{"compound": "Rb₃MgNp₃S₈", "space_group": "C2/m, No. 12", "method": "r2SCAN+rVV10", "hull distance [meV per atom]": 28, "atomisation energy per atom [eV/atom]": 4.70, "DOS(E_F) [per eV per atom]": 0.22, "unrenormalized Sommerfeld coefficient γ_0 [mJ/(mol K²)]": 7.7, "ρ_calc [g/cm3]": 4.84, "DFT+SOC formation energy [eV/atom]": -1.766}
{"compound": "Fe₂Co₁₃", "space_group": "P1̄, No. 2", "method": "r²SCAN", "hull distance [meV per atom]": 54, "atomisation energy per atom [eV/atom]": 4.72, "DOS(E_F) [per eV per atom]": 0.66, "unrenormalized Sommerfeld coefficient γ_0 [mJ/(mol K²)]": 23.6, "ρ_calc [g/cm3]": 8.87}
{"compound": "MgNi₃B₂", "space_group": "P6₄22, No. 181", "method": "r²SCAN", "hull distance [meV per atom]": 0.0, "atomisation energy per atom [eV/atom]": 5.07, "DOS(E_F) [per eV per atom]": 0.21, "unrenormalized Sommerfeld coefficient γ_0 [mJ/(mol K²)]": 2.94, "ρ_calc [g/cm3]": 6.26}
{"compound": "MgPd₅Si", "space_group": "P4/mmm, No. 123", "method": "r²SCAN", "hull distance [meV per atom]": 0.0, "atomisation energy per atom [eV/atom]": 4.44, "DOS(E_F) [per eV per atom]": 0.31, "unrenormalized Sommerfeld coefficient γ_0 [mJ/(mol K²)]": 5.18, "ρ_calc [g/cm3]": 9.09}